- Pt₃Sn₂Sb in Cmcm, #63: r²SCAN+rVV10 volumetric mass density 12.90 g/cm^3, energy relative to competing phases 5 meV per atom, cohesive energy 5.19 eV atom⁻¹, DOS(EF) 0.38 per eV per atom
- Mg5Ta4O15 in P-3c1: r2SCAN volumetric mass density 6.76 g/cm^3, energy relative to competing phases 200 meV per atom, cohesive energy 6.37 eV atom⁻¹
- Mn3Zn2Ge5 in Cmcm: r2SCAN volumetric mass density 6.29 g/cm^3, energy relative to competing phases 48 meV per atom, cohesive energy 3.25 eV atom⁻¹, DOS(EF) 0.27 per eV per atom
- two-layer pseudowollastonite (monocalcium silicate) in C2/c, #15: SCAN volumetric mass density 2.95 g/cm^3; vs experiment: density = 2.9 g/cm³ (pseudowollastonite)
- Hf₂ZnC in P6₃/mmc, #194: r2SCAN volumetric mass density 11.07 g/cm^3, energy relative to competing phases 99 meV per atom, cohesive energy 6.06 eV atom⁻¹, DOS(EF) 0.43 per eV per atom
- Si₁₇.₅Al₁₁.₆B₉.₇O₄₉.₅N₁₁.₆ glass: r²SCAN+rVV10 (remark: a learned potential made the glass) gravimetric density 2.515 g/cm^3, Young's modulus 97.867 GPa, mean cationic coordination number ⟨CN⟩ 3.829, bond length averaged over all bonds 1.654 Å, formation energy per atom -2.511 eV atom⁻¹
- La2Au2Ge3 in Cmcm: r2SCAN volumetric mass density 9.42 g/cm^3, energy relative to competing phases 55 meV per atom, cohesive energy 4.55 eV atom⁻¹, DOS(EF) 0.25 per eV per atom
- C9H7AgBF4N7 in P21/m: r²SCAN+rVV10 volumetric mass density 2.26 g/cm^3